Q: What does r²SCAN+rVV10 with HSE06 band edges give for a hexagonal ZrB₂ (112̄0)/ferroelectric orthorhombic ZrO₂ (100) Schottky contact (remark: this method failed a lab check: a barrier's change between two metals on one substrate)?
A: The electron barrier is 1.51 eV and the hole barrier is 4.00 eV.

Task: estimate the DFT-r2SCAN result for K₃Cd₂SbO₆ (C2/m).
Answer: electron density of states mass 0.35 m_e, effective density of conduction states at 300 K 5.2e+18 per cm³, distance to the next conduction band 3.43 eV, hole mass 4.2 m_e, hole density of states mass 8.8 m_e and effective density of valence states at 300 K 6.6e+20 per cm³

Q: What does PET-OMAD-S (machine-learned potential) give for the (100) facet of MgCd₂Hg₂Te₅ (Imm2) (9.2-Å-thick slab)?
A: The surface energy is 0.22 J/m².

Q: What does DFT-HSE06 give for ScCrO3 (R3c)?
A: The calculated band gap is 4.62 eV.

Q: What does r²SCAN+rVV10 give for OsOBrCl (Imm2)?
A: The volume is 19.5 Å³ per atom.

Task: estimate the BEEF-vdW result for ordered Ga₀.₂Al₀.₈P (I4̄) (+1.6% (001) biaxial strain, out-of-plane dimension fixed).
Answer: energy relative to the unstrained cell 5.937 meV/atom and mean in-plane stress, positive in tension 2.800 GPa

Task: estimate the r²SCAN with HSE06 band edges result for Si_Al in β-silver aluminum oxide (chemical potentials set by the host's decomposition products) (remark: further charges may be stable).
Answer: formation energy with Fermi level at valence band top (charge +1) -1.21 eV

Q: What does r²SCAN with HSE06's opening give for SiO₂(amorphous)/HfO₂(largely crystalline) with a layer of 75% Tb–25% Ti mixed oxide (remark: a learned potential made the glass; 4f levels left out)?
A: The calculated slab gap is 4.547 eV.

Task: estimate the DFT-PBE result for elpasolite cesium silver antimony chloride.
Answer: energy of formation -1.34 eV per atom

Q: What does DFT-r2SCAN give for Y₄GeTeS₂ (P2/m)?
A: The shear modulus is 49.3 GPa, the Young's modulus is 122 GPa, the Poisson ratio is 0.24, the density is 5.29 g/cm³, the hydrostatic bulk modulus is 77.8 GPa and the universal anisotropy index is 0.74.

Task: estimate the r²SCAN+rVV10 result for CsLaFeS₃ (P2₁/m).
Answer: energy of formation -1.61 eV per atom

Q: What does SevenNet-0 (machine-learned potential) give for Ca₂RhNiZn (Cm)?
A: The volume is 20.1 Å³ per atom.

Q: What does DFT-r2SCAN give for Zr₂FeSi₂ (P4/mbm)?
A: The net moment is 0.00 μB per atom.

Q: What does r²SCAN+rVV10 give for cubic ZrN (100) on rhombohedral RbHoS₂ (101̄1)?
A: The shortest distance across is 2.79 Å and the interface dipole is 0.41 eV.

Task: estimate the r²SCAN + SOC result for positive charge carriers (holes) in KSn₂Cl₅ (I4/mcm).
Answer: highest power factor over relaxation time (300 K) 14 ×10¹⁰ W/(m K² s), highest power factor over relaxation time (600 K) 20 ×10¹⁰ W/(m K² s) and highest power factor over relaxation time (900 K) 20 ×10¹⁰ W/(m K² s)

Q: What does DFT-r2SCAN give for CsSr₂LaNi₈P₈ (P4/nmm)?
A: The volume is 17.6 Å³ per atom.